First-principles data

Li2Cd5O5 (C2/m) by r²SCAN -> partial DOS of Cd 4d states at EF per eV and Cd atom 0.003, partial DOS of O 2p states at EF per eV and O atom 0.022
TiSnS2 (R-3m) by r²SCAN -> partial DOS of Ti 3d states at EF per eV and Ti atom 1.44, partial DOS of Sn 5s states at EF per eV and Sn atom 0.080, partial DOS of Sn 5p states at EF per eV and Sn atom 0.44, partial DOS of S 3p states at EF per eV and S atom 0.11
Ba2Pd2Zn (Immm) by r²SCAN -> partial DOS of Ba 5d states at EF per eV and Ba atom 0.93, partial DOS of Pd 4d states at EF per eV and Pd atom 0.19, partial DOS of Zn 3d states at EF per eV and Zn atom 0.008
ZrTaPd14 (P4/mmm) by r²SCAN -> partial DOS of Zr 4d states at EF per eV and Zr atom 0.47, partial DOS of Ta 5d states at EF per eV and Ta atom 0.69, partial DOS of Pd 4d states at EF per eV and Pd atom 0.68
Ag4Br2Cl2F (C2/m) by r²SCAN+rVV10 -> partial DOS of Ag 4d states at EF per eV and Ag atom 0.70, partial DOS of Br 4p states at EF per eV and Br atom 1.05, partial DOS of Cl 3p states at EF per eV and Cl atom 0.70, partial DOS of F 2p states at EF per eV and F atom 0.17
ZrIrZn11 (C2/m) by r²SCAN -> partial DOS of Zr 4d states at EF per eV and Zr atom 1.17, partial DOS of Ir 5d states at EF per eV and Ir atom 0.50, partial DOS of Zn 3d states at EF per eV and Zn atom 0.009
Nb6PtGe (Pm-3) by r²SCAN -> partial DOS of Nb 4d states at EF per eV and Nb atom 1.30, partial DOS of Pt 5d states at EF per eV and Pt atom 0.60, partial DOS of Ge 4s states at EF per eV and Ge atom 0.039, partial DOS of Ge 4p states at EF per eV and Ge atom 0.28
GdYPt2Ga4 (Amm2) by r²SCAN -> partial DOS of Gd 5d states at EF per eV and Gd atom 0.57, partial DOS of Gd 4f states at EF per eV and Gd atom 0.028, partial DOS of Y 4d states at EF per eV and Y atom 0.57, partial DOS of Pt 5d states at EF per eV and Pt atom 0.17, partial DOS of Ga 4s states at EF per eV and Ga atom 0.024, partial DOS of Ga 4p states at EF per eV and Ga atom 0.24
Cu7Ag2Au2 (P-1) by r²SCAN -> partial DOS of Cu 3d states at EF per eV and Cu atom 0.093, partial DOS of Ag 4d states at EF per eV and Ag atom 0.045, partial DOS of Au 5d states at EF per eV and Au atom 0.079
Ti2Ni2IrPdAl2 (P-4m2) by r²SCAN -> partial DOS of Ti 3d states at EF per eV and Ti atom 0.93, partial DOS of Ni 3d states at EF per eV and Ni atom 0.90, partial DOS of Ir 5d states at EF per eV and Ir atom 0.48, partial DOS of Pd 4d states at EF per eV and Pd atom 0.31, partial DOS of Al 3p states at EF per eV and Al atom 0.29
La5Sn4 (Pnma) by r²SCAN -> partial DOS of La 5d states at EF per eV and La atom 0.44, partial DOS of La 4f states at EF per eV and La atom 0.029, partial DOS of Sn 5s states at EF per eV and Sn atom 0.008, partial DOS of Sn 5p states at EF per eV and Sn atom 0.10
AlRhO4 (I4_1md) by r²SCAN -> partial DOS of Al 3p states at EF per eV and Al atom 0.005, partial DOS of Rh 4d states at EF per eV and Rh atom 0.34, partial DOS of O 2p states at EF per eV and O atom 0.13
La6Sn2SbTe3 (C2/m) by r²SCAN+rVV10 -> partial DOS of Te 5s states at EF per eV and Te atom 0.001, partial DOS of Te 5p states at EF per eV and Te atom 0.044
Ta3V2Ge3 (P6_3/mcm) by r²SCAN -> partial DOS of Ta 5d states at EF per eV and Ta atom 1.02, partial DOS of V 3d states at EF per eV and V atom 0.72, partial DOS of Ge 4s states at EF per eV and Ge atom 0.011, partial DOS of Ge 4p states at EF per eV and Ge atom 0.065
Cs3Ce3PuSe8 (R-3m) by r²SCAN+rVV10 -> partial DOS of Ce 5d states at EF per eV and Ce atom 0.017, partial DOS of Ce 4f states at EF per eV and Ce atom 4.27, partial DOS of Pu 6d states at EF per eV and Pu atom 0.008, partial DOS of Pu 5f states at EF per eV and Pu atom 3.23, partial DOS of Se 4p states at EF per eV and Se atom 0.022
FeCoIr6 (P4/mmm) by r²SCAN -> partial DOS of Fe 3d states at EF per eV and Fe atom 0.45, partial DOS of Co 3d states at EF per eV and Co atom 0.60, partial DOS of Ir 5d states at EF per eV and Ir atom 0.77
Ba2Pd6SnSb (C2/m) by r²SCAN -> partial DOS of Ba 5d states at EF per eV and Ba atom 0.23, partial DOS of Pd 4d states at EF per eV and Pd atom 0.27, partial DOS of Sn 5s states at EF per eV and Sn atom 0.020, partial DOS of Sn 5p states at EF per eV and Sn atom 0.71, partial DOS of Sb 5s states at EF per eV and Sb atom 0.043, partial DOS of Sb 5p states at EF per eV and Sb atom 0.64
CaAu4In (Cmmm) by r²SCAN -> partial DOS of Ca 3d states at EF per eV and Ca atom 0.35, partial DOS of Au 5d states at EF per eV and Au atom 0.057, partial DOS of In 5s states at EF per eV and In atom 0.16, partial DOS of In 5p states at EF per eV and In atom 0.32
Zn3InGa2 (C2/m) by r²SCAN -> partial DOS of Zn 3d states at EF per eV and Zn atom 0.010, partial DOS of In 5s states at EF per eV and In atom 0.16, partial DOS of In 5p states at EF per eV and In atom 0.28, partial DOS of Ga 4s states at EF per eV and Ga atom 0.073, partial DOS of Ga 4p states at EF per eV and Ga atom 0.40
Na2CaLaF8 (Pmmm) by r²SCAN -> partial DOS of Ca 3d states at EF per eV and Ca atom 0.016, partial DOS of La 5d states at EF per eV and La atom 0.008, partial DOS of La 4f states at EF per eV and La atom 0.014, partial DOS of F 2p states at EF per eV and F atom 0.49
LaY2P3 (Immm) by r²SCAN -> partial DOS of La 5d states at EF per eV and La atom 0.055, partial DOS of La 4f states at EF per eV and La atom 0.016, partial DOS of Y 4d states at EF per eV and Y atom 0.045, partial DOS of P 3p states at EF per eV and P atom 0.058
Mn2Rh3Pt4 (C2/m) by r²SCAN -> partial DOS of Mn 3d states at EF per eV and Mn atom 0.31, partial DOS of Rh 4d states at EF per eV and Rh atom 1.47, partial DOS of Pt 5d states at EF per eV and Pt atom 0.75
La2In3SnTe6 (C2/m) by r²SCAN+rVV10 -> partial DOS of Te 5s states at EF per eV and Te atom 0.017, partial DOS of Te 5p states at EF per eV and Te atom 0.29
Ba3Bi2MnO9 (P-3m1) by r²SCAN+U -> partial DOS of Ba 5d states at EF per eV and Ba atom 0.001, partial DOS of Bi 6s states at EF per eV and Bi atom 0.078, partial DOS of Bi 6p states at EF per eV and Bi atom 0.022, partial DOS of Mn 3d states at EF per eV and Mn atom 0.28, partial DOS of O 2p states at EF per eV and O atom 0.060
CaLa2Ga2 (P4/mbm) by r²SCAN -> partial DOS of Ca 3d states at EF per eV and Ca atom 0.45, partial DOS of La 5d states at EF per eV and La atom 0.92, partial DOS of La 4f states at EF per eV and La atom 0.096, partial DOS of Ga 4s states at EF per eV and Ga atom 0.008, partial DOS of Ga 4p states at EF per eV and Ga atom 0.76
MgZr5Zn6 (Immm) by r²SCAN -> partial DOS of Zr 4d states at EF per eV and Zr atom 0.98, partial DOS of Zn 3d states at EF per eV and Zn atom 0.012
WPt9Al2 (P4/mmm) by r²SCAN -> partial DOS of W 5d states at EF per eV and W atom 1.56, partial DOS of Pt 5d states at EF per eV and Pt atom 0.43, partial DOS of Al 3p states at EF per eV and Al atom 0.085
Mg5Ag2Ga5 (C2/m) by r²SCAN -> partial DOS of Ag 4d states at EF per eV and Ag atom 0.056, partial DOS of Ga 4s states at EF per eV and Ga atom 0.077, partial DOS of Ga 4p states at EF per eV and Ga atom 0.45
Sc3Fe7Ga2 (R-3m) by r²SCAN -> partial DOS of Sc 3d states at EF per eV and Sc atom 0.33, partial DOS of Fe 3d states at EF per eV and Fe atom 0.60, partial DOS of Ga 4s states at EF per eV and Ga atom 0.027, partial DOS of Ga 4p states at EF per eV and Ga atom 0.31
RhGeRuO6 (P4_2nm) by r²SCAN -> partial DOS of Rh 4d states at EF per eV and Rh atom 0.53, partial DOS of Ge 4s states at EF per eV and Ge atom 0.002, partial DOS of Ge 4p states at EF per eV and Ge atom 0.011, partial DOS of Ru 4d states at EF per eV and Ru atom 0.33, partial DOS of O 2p states at EF per eV and O atom 0.12
Ti8InBi2 (C2/m) by r²SCAN -> partial DOS of Ti 3d states at EF per eV and Ti atom 0.62, partial DOS of In 5s states at EF per eV and In atom 0.009, partial DOS of In 5p states at EF per eV and In atom 0.11, partial DOS of Bi 6s states at EF per eV and Bi atom 0.005, partial DOS of Bi 6p states at EF per eV and Bi atom 0.077
Ti2Mn12P7 (P-6) by r²SCAN -> partial DOS of Ti 3d states at EF per eV and Ti atom 1.12, partial DOS of Mn 3d states at EF per eV and Mn atom 0.68, partial DOS of P 3p states at EF per eV and P atom 0.12